Calculated properties

SevenNet-l3i5 (machine-learned potential) run on ZrTa2Si6 in C222 finished: unit cell volume (18 atoms) = 274.9 Å³
r2SCAN run on LaAuAl4Ge2 in R-3m finished: unit cell volume (hexagonal axes) = 499.4 Å³, number of formula units Z = 3
BLYP run on Ti3WIrCu5 in Amm2 finished: unit cell volume = 294.1 Å³, number of formula units Z = 2
PBE run on Ag2InAlO4 in P1 finished: unit cell volume = 318.4 Å³, number of formula units Z = 3
PBEsol run on InAl2 in R-3m finished: unit cell volume (hexagonal axes) = 203.7 Å³, number of atoms in the cell = 9
PBEsol run on RbHTe in R3m finished: unit cell volume (hexagonal axes, Z = 3) = 298.3 Å³
PBEsol run on PbSiGe2 in R3m finished: unit cell volume (hexagonal axes, Z = 3) = 312.6 Å³, volume per atom = 26.05 Å³
r2SCAN run on (NH4)2CsCr(O2)4 in I-42m finished: unit cell volume = 408.8 Å³, number of formula units Z = 2
PBEsol run on NiAs-type NbS in P6_3/mmc finished: unit cell volume = 60.47 Å³, number of atoms in the cell = 4
LDA run on Ag2BaSnS4 in C2/m finished: unit cell volume = 338.2 Å³, number of formula units Z = 2, volume per atom = 21.14 Å³
PET-MAD-S 1.6 (machine-learned potential) run on Au4In2Sb in R-3m finished: unit cell volume (hexagonal axes) = 465.2 Å³, number of atoms in the cell = 21
PBEsol run on MgCd3In2Bi2 in Fmmm finished: unit cell volume = 801.4 Å³, number of formula units Z = 4
r2SCAN run on Ca4Mg3Ag in P4/mmm finished: unit cell volume (8 atoms) = 236.7 Å³
r2SCAN+rVV10 run on KSb4F13 in I4/m finished: unit cell volume = 546.1 Å³, number of atoms in the cell = 36
PBEsol run on Ba3SrCa2F6 in C2/m finished: unit cell volume = 627.8 Å³, number of formula units Z = 2
LDA run on Co5Ga3 in Cmmm finished: unit cell volume = 175.8 Å³, number of formula units Z = 2, volume per atom = 10.99 Å³